Simulation summary

## HfZr₂Pd (P4/mmm, No. 123)
r2SCAN meta-GGA results
remark: metallic, and in good metals electrons carry most of the heat
electronic thermal conductivity by Wiedemann Franz at 300 K: 16 W/(m K)
bulk over shear modulus: 2.57
longitudinal sound speed: 4.41 km/s
transverse sound speed: 2.23 km/s
mean sound speed: 2.50 km/s
Debye temperature: 272 K
minimum lattice thermal conductivity: 0.66 W/(m K)

## Sc₄Sn₂CN (P-3m1, No. 164)
r2SCAN meta-GGA results
remark: metallic, and in good metals electrons carry most of the heat
electronic thermal conductivity by Wiedemann Franz at 300 K: 31 W/(m K)
bulk over shear modulus: 1.46
longitudinal sound speed: 6.29 km/s
transverse sound speed: 3.77 km/s
mean sound speed: 4.17 km/s
Debye temperature: 477 K
minimum lattice thermal conductivity: 1.1 W/(m K)